ordered ThMg1.5Cd0.5 (P63/mmc) | r2SCAN+rVV10 | bulk modulus K 55 GPa